Calculated properties

1. ZnP₄ [P4₁2₁2], Si(P) defect, site multiplicity 8, Wyckoff letter b, coordinates 0.07, 0.68, 0.8: DFT-HSE06 transition level above valence band (0/-1) 0.01 eV, transition level below conduction band (0/-1) 1.54 eV
2. yttrium monoselenide/6H-SiC(0001) metal-semiconductor junction: DFT-r2SCAN interface energy 1.71 J/m²
3. cubic strontium oxide (100)/trigonal lanthanum oxide (01-11) interface: r2SCAN+rVV10 work of separation 0.883 J/m², shortest distance across 2.37 Å, interface dipole -0.701 eV
4. SrCaY₂Te₄ [P2/m]: r2SCAN+rVV10 wavelength (dip in reflectance) 680 nm, reflectance (dip in reflectance) 10 %
5. MgRuSn₄ [I4/mcm], electron transport: HSE06+SOC Seebeck coefficient at 600 K (doping 1e+18 per cm³) 3 μV/K, Seebeck coefficient at 600 K (doping 1e+19 per cm³) 3 μV/K, Seebeck coefficient at 600 K (doping 1e+20 per cm³) 1 μV/K, Seebeck coefficient at 600 K (doping 1e+21 per cm³) -20 μV/K
6. C₁₄H₁₀MnN₆Ni [C2/m]: r2SCAN+rVV10 and HSE06 (remark: has imaginary modes) electronic permittivity 2.72, ionic permittivity 0.90, refractive index 1.65, birefringence 0.131, reflectance below the gap 0.060, electronic polarisability 32.3 Å³ per formula unit
7. K₃NaCe₂S₆ [C2/m]: r2SCAN+rVV10 distance to the next valence band 0.00 eV
8. CaLaAgZn [F-43m]: DFT-r2SCAN interband ε2 (3 eV) 6.2, interband ε2 (5 eV) 4.9
9. BaAg₂GeTe₃S [P1]: r2SCAN+SOC valence spin splitting 61 meV, valence spin splitting coefficient α 0.67 eV Å, conduction spin splitting 38 meV, conduction spin splitting coefficient α 0.68 eV Å
10. kesterite-type Ag₂ZnGeS₄, Al(Ge) defect: r2SCAN with HSE06 band edges transition level above valence band (0/-1) 0.12 eV, transition level below conduction band (0/-1) 2.04 eV
11. TmTaO₄(001) surface [P2/c], half a layer of O termination above half a layer of O and O, from the bulk band edges: DFT-HSE06 (remark: 4f levels left out) surface electron affinity 3.12 eV
12. ordered Zr₂Al₀.₅In₀.₅ [Cm]: DFT-r2SCAN density of states within about 0.4 eV of the Fermi level 0.895 states/eV per atom, energy relative to the P-6m2 order -4.785 meV/atom
13. CrGe [P2₁3]: DFT-r2SCAN bulk modulus 75 GPa
14. TlSrIO₆ [P-31c]: DFT-r2SCAN mean Bader charge (Tl) 1.69 e, mean Bader charge (Sr) 1.72 e, mean Bader charge (I) 3.62 e, mean Bader charge (O) -1.17 e
15. Hf₄GaSi₃ [Pmm2]: DFT-r2SCAN (remark: metallic, and in good metals electrons carry most of the heat) bulk over shear modulus 1.64, longitudinal sound speed 5.16 km/s, transverse sound speed 2.99 km/s, mean sound speed 3.32 km/s, Debye temperature 382 K, minimum lattice thermal conductivity 0.93 W/(m K)
16. Ta2NbP [Cmcm]: DFT-r2SCAN elastic constant (C44) 101 GPa, elastic constant (C55) 140 GPa, elastic constant (C66) 93.4 GPa
17. ordered ZrS₁.₅Te₀.₅ [P3m1]: rVV10 energy of formation -1.48 eV/atom
18. La3Zn2Ga [Cmmm]: DFT-r2SCAN (remark: metallic, and in good metals electrons carry most of the heat) bulk over shear modulus 2.07, longitudinal sound speed 3.55 km/s, transverse sound speed 1.92 km/s, mean sound speed 2.14 km/s, Debye temperature 214 K, minimum lattice thermal conductivity 0.46 W/(m K)
19. CaBiAsO₆ [P312], (11-20) in-plane biaxial strain of +1%, no out-of-plane cell relaxation: DFT-r2SCAN mean distance to the nearest neighbour 1.945 Å, shortest distance from Ca to its first shell of neighbours 2.416 Å, longest distance from Ca to its first shell of neighbours 2.434 Å
20. Li₃NbO₄ [C2/m]: DFT-r2SCAN hole mass (at 24° from [101]) 1.4 m_e, hole mass (along b) 1.5 m_e, hole mass (at 12° from [10−1]) 8.0 m_e
21. SrIrN [P4₂/mmc]: DFT-r2SCAN volume 18.6 Å³/atom
22. CrGeS3 [P21/m], at 600 K: r2SCAN+rVV10 lattice thermal conductivity 3.8 W/(m K), isotopically pure lattice thermal conductivity 3.8 W/(m K), lattice thermal conductivity in 100 nm grains 3.0 W/(m K), lattice thermal diffusivity 1.7 mm²/s, isochoric heat capacity 2.15 MJ/(m³ K), heat capacity weighted anharmonic linewidth percent of frequency 2.1
23. LiEu₂Ge₃ [Pnnm]: DFT-r2SCAN states at the Fermi level 0.61 per eV per atom
24. orthorhombic BaCu₂S₂(001)/tetragonal InGaAs₂(100) [zincblende (110)] heterointerface: r2SCAN+rVV10 with HSE06 band edges valence offset (film less substrate) -0.27 eV, conduction offset (film less substrate) 1.20 eV
25. Nb2V3Ni [P63/mmc]: DFT-r2SCAN interband ε2 (3 eV) 19, interband ε2 (5 eV) 12
26. HgZn₅S₄Te₂ [R3]: DFT-r2SCAN mean electron mass 0.16 m_e
27. HfZrMo2 [P4/mmm]: PET-OMAD-S (machine-learned potential) lowest optical phonon at the zone centre (negative if imaginary) 94.82 cm⁻¹
28. a-Hf₀.₉Ca₀.₁O₁.₉ gate dielectric on silicon: dielectric-dependent PBE0 (remark: a learned potential made the glass; this method failed its lab check) calculated insulator gap 6.235 eV
29. CsVS₂ [I-42d]: DFT-r2SCAN energy of formation -1.28 eV/atom
30. amorphous Si₀.₄₇N₀.₄₃O₀.₁ (density 2.877 g/cm³): r2SCAN+rVV10 (remark: a learned potential made the glass) harmonic heat capacity (100 K) 0.181 J/(g K), harmonic heat capacity (150 K) 0.337 J/(g K), harmonic heat capacity (200 K) 0.480 J/(g K), harmonic heat capacity (250 K) 0.603 J/(g K), harmonic heat capacity (300 K) 0.704 J/(g K), harmonic heat capacity (400 K) 0.854 J/(g K)
31. Mg₂SnSiAs₄ [I-4], Sn(Mg) defect, lattice site 2a (0 0 0), growth environment most favourable for its incorporation: r2SCAN+rVV10 with HSE06 band edges formation energy with Fermi level at valence band top (charge +2) -1.07 eV, formation energy with Fermi level at valence band top (charge +1) 0.13 eV, formation energy with Fermi level at valence band top (charge 0) 1.48 eV, formation energy with Fermi level at valence band top (charge -1) 3.50 eV, formation energy with Fermi level at valence band top (charge -2) 5.20 eV, formation energy with Fermi level at valence band top (charge -3) 7.62 eV
32. CaCu₂O₂ [I4₁/amd]: vdW-DF-C09 calculated band gap 1.35 eV